* BaPd2In2 (space group C2/m): r²SCAN reflectance (450 nm) 43 %, reflectance (550 nm) 59 %, reflectance (633 nm) 64 %, reflectance (650 nm) 65 %
* Y2SnF8 (space group C2/m), hole carriers: r²SCAN+SOC highest power factor over relaxation time (300 K) 8.6 ×10¹⁰ W/(m K² s), highest power factor over relaxation time (600 K) 14 ×10¹⁰ W/(m K² s), highest power factor over relaxation time (900 K) 18 ×10¹⁰ W/(m K² s)
* Tm5Bi3 (space group Pnma): r²SCAN+rVV10 states at Fermi level with spin-orbit coupling 0.66 per eV per atom
* GaAl2N3 (space group Cm): r²SCAN with the gap of HSE06, with independent particles film's extinction coefficient k at 365 nm 0.00, film's refractive index n at 365 nm 2.18